Calculated properties

DFT (r2SCAN) run on intermetallic Pd9InGa2 in P4/mmm finished: formation energy relative to the convex hull = 54 meV atom⁻¹, cohesive energy Ec = 4.20 eV per atom, total DOS at the Fermi energy = 0.78 per eV per atom, unrenormalised electronic heat capacity coefficient = 22.0 mJ/(mol K²), calculated density = 11.1 g/cm³
DFT (r2SCAN) run on CaCoGa2 in R-3m finished: formation energy relative to the convex hull = 145 meV atom⁻¹, cohesive energy Ec = 3.43 eV per atom, total DOS at the Fermi energy = 0.36 per eV per atom, unrenormalised electronic heat capacity coefficient = 3.36 mJ/(mol K²), calculated density = 5.24 g/cm³
DFT (r2SCAN) run on intermetallic Ba3Pt4Sn4 in Immm finished: formation energy relative to the convex hull = 81 meV atom⁻¹, cohesive energy Ec = 4.65 eV per atom, total DOS at the Fermi energy = 0.50 per eV per atom, unrenormalised electronic heat capacity coefficient = 13.0 mJ/(mol K²), calculated density = 9.11 g/cm³, ΔHf (incl. SOC) = -0.806 eV per atom
DFT (r2SCAN) run on palladium germanide Pd5Ge in C2/m finished: formation energy relative to the convex hull = 0.0 meV atom⁻¹, cohesive energy Ec = 4.37 eV per atom, total DOS at the Fermi energy = 0.48 per eV per atom, unrenormalised electronic heat capacity coefficient = 6.84 mJ/(mol K²), calculated density = 11.2 g/cm³
DFT (r2SCAN) run on intermetallic Ba3ZnIn4 in Pmmn finished: formation energy relative to the convex hull = 37 meV atom⁻¹, cohesive energy Ec = 2.68 eV per atom, total DOS at the Fermi energy = 0.45 per eV per atom, unrenormalised electronic heat capacity coefficient = 8.56 mJ/(mol K²), calculated density = 5.58 g/cm³
DFT (r2SCAN) run on intermetallic RhZn13 in C2/m finished: formation energy relative to the convex hull = 0.0 meV atom⁻¹, cohesive energy Ec = 1.90 eV per atom, total DOS at the Fermi energy = 0.20 per eV per atom, unrenormalised electronic heat capacity coefficient = 6.6 mJ/(mol K²), calculated density = 7.93 g/cm³
DFT (r2SCAN) run on intermetallic Ba2Mg17 in R-3m finished: formation energy relative to the convex hull = 0.0 meV atom⁻¹, cohesive energy Ec = 1.81 eV per atom, total DOS at the Fermi energy = 0.51 per eV per atom, unrenormalised electronic heat capacity coefficient = 22.6 mJ/(mol K²), calculated density = 2.26 g/cm³
r2SCAN+U run on GaVO2 in C2/m finished: formation energy relative to the convex hull = 179 meV atom⁻¹, total DOS at the Fermi energy = 0.06 per eV per atom, unrenormalised electronic heat capacity coefficient = 0.52 mJ/(mol K²), calculated density = 5.51 g/cm³